Computed values

We ran CHGNet 0.3.0 (machine-learned potential) on Li2MgGeTe4 (#82) and found that its unit-cell volume (Z = 2) is 496.9 Å³. We ran DFT (r2SCAN) on delta′-NbN (#194) and found that its unit-cell volume is 42.64 Å³, its number of formula units Z is 2 and its volume per atom is 10.66 Å³. When ordered Hf0.5Ti0.5Pd2 (#65) is calculated with MACE-MPA-0 (machine-learned potential), the unit-cell volume is 198.1 Å³ and the number of atoms in the cell is 12. We ran DFT (r2SCAN) on Sc3GeTe2 (#166) and found that its unit-cell volume (hexagonal axes) is 435.2 Å³ and its number of formula units Z is 3. When AgFeS2 (P-4m2) is calculated with DFT (r2SCAN), the unit-cell volume (Z = 1) is 83.12 Å³. We ran PET-MAD-S 1.6 (machine-learned potential) on Sr2Ga3Al5 (P-4m2) and found that its unit-cell volume (10 atoms) is 215.3 Å³. We ran DFT (r2SCAN) on NdRu2P2 (#139) and found that its unit-cell volume (Z = 2) is 168.3 Å³. We ran HSEsol on W4MoC5 (#38) and found that its unit-cell volume is 202.3 Å³ and its number of formula units Z is 2. We ran DFT (r2SCAN) on AgSc(SeO4)2 (#12) and found that its unit-cell volume (Z = 2) is 352.8 Å³. We ran DFT (r2SCAN) on Ti8SiGeC4S2 (#44) and found that its unit-cell volume is 410.5 Å³ and its number of formula units Z is 2. When MnPd8 (#139) is calculated with r2SCAN+rVV10, the unit-cell volume (18 atoms) is 264.5 Å³. We ran DFT (r2SCAN) on Ti4AuC2As (P-6m2) and found that its unit-cell volume is 108.5 Å³, its number of formula units Z is 1 and its volume per atom is 13.57 Å³.